Simulation summary

Crystal  Symmetry  Functional  Remark  Result
monoclinic NaSr4Ru3O12  P2_1/c  DFT (r2SCAN)  -  spin polarisation of a current along its best direction 0.00 %; largest altermagnetic splitting 0.00 eV; mean altermagnetic splitting 0.000 eV; lead of the best altermagnetic order over the best other -5.5 meV per magnetic atom
Gd3Ni6Ga2  Im-3m  DFT (r2SCAN)  not an altermagnet  spin polarisation of a current along its best direction 0.00 %; largest altermagnetic splitting 0.00 eV; mean altermagnetic splitting 0.000 eV